MoSi2O7 (P4bm, no. 100) by r²SCAN+rVV10 => magnetic moment 0.00 μB per formula unit
CaLaH5 (R3m, no. 160) by r2SCAN => magnetic moment 0.00 μB/formula unit
manganese ditelluride (MnTe2) (Fd-3m, no. 227) by rev-vdW-DF2 => net moment 2.85 μB/formula unit
NaCu2Al3 (P6/mmm, no. 191) by r2SCAN => total magnetic moment 0.00 μB per formula unit
Fe3SiC (Cmcm, no. 63) by PBEsol => magnetic moment per formula unit 0.00 μB
Y2AlSi2 (Immm, no. 71) by r2SCAN => magnetic moment 0.00 μB per formula unit
B1 caesium fluoride by r²SCAN+rVV10 => net magnetic moment 0.00 μB per formula unit
PbCu2O2 (C2/c, no. 15) by r2SCAN => net moment per formula unit 0.00 μB
caesium metaphosphate (CsPO3) (P21/c, no. 14) by r2SCAN => net moment per formula unit 0.00 μB
Sr3Ga2Ge4O14 (P321) by r2SCAN => total magnetic moment per formula unit 0.00 μB
YTi2Al5 (I4/mmm, no. 139) by r2SCAN => net moment per formula unit 0.00 μB
CoPt9Ga2 (P4/mmm, no. 123) by r2SCAN => net moment 3.61 μB/formula unit
TiV2C3 (C2/m, no. 12) by r2SCAN => magnetic moment 0.00 μB/formula unit
cobaltic fluoride (CoF3) (I4/mmm, no. 139) by r²SCAN+U => total magnetization per formula unit 0.00 μB
LaFe4Si (Cmmm, no. 65) by r2SCAN => magnetic moment 0.00 μB/formula unit
germanium(II) telluride (GeTe) (P213, no. 198) by HSEsol => net moment per formula unit 0.00 μB
Hf7SiO16 (P1, no. 1) by PBE0 => total magnetic moment 0.00 μB/formula unit
L21 MnRh2Sn by optB86b-vdW (remark: other calculations of this phase find no net moment) => magnetic moment 4.70 μB per formula unit
cerium hexaboride (CeB6) (Pm-3m, no. 221) by r2SCAN (remark: the magnetic order is undecided) => net magnetic moment 0.00 μB/formula unit
Mg12W11SeO48 (C2) by r²SCANh => net moment 0.00 μB/formula unit
Zr6IrPb2 (P-62m) by r2SCAN => total magnetic moment 0.00 μB per formula unit
rock-salt TiN (Fm-3m) by r2SCAN => total magnetic moment 0.00 μB per formula unit
InSnSb (Imm2) by r²SCAN+rVV10 => total magnetization per formula unit 0.00 μB
MnGa2 (P6/mmm, no. 191) by PBEsol+SOC => total magnetic moment 0.00 μB per formula unit